First-principles data

Be5Os (space group #216) | r²SCAN | total magnetic moment per atom 0.00 μ_B/atom
Li2NiSi2 (space group #164) | GGA-PBEsol | bulk modulus B 69 GPa
K2Te(111)/AlPO4(0001) | r2SCAN+rVV10 | ideal work of separation 0.881 J m⁻² | shortest nearest-neighbor distance across the interface 2.52 Å | interface dipole Δ -2.62 eV
CuGa4Ni (space group #140) | r²SCAN | 4p-projected electron count per Ga site in the occupied bands 2.1 | occupied Ga 4p band centre relative to EF -4.15 eV